Computed values

| Formula | Space group | Theory | Result |
|---|---|---|---|
| Zr4CoAl | P4/mcc | r2SCAN meta-GGA | ΔE_hull 72 meV per atom; cohesive energy of the solid 5.42 eV/atom; electronic DOS g(E_F) 1.10 per eV per atom; γ_band 15.48 mJ/(mol K²); crystallographic density D_x 6.31 g/cm3 |
| Ce2TaReN6 | P21/c | r2SCAN meta-GGA | ΔE_hull 22 meV per atom; cohesive energy of the solid 6.45 eV/atom; electronic DOS g(E_F) 0.57 per eV per atom; γ_band 13.5 mJ/(mol K²); crystallographic density D_x 9.92 g/cm3; energy of formation including the spin-orbit interaction -1.226 eV/atom |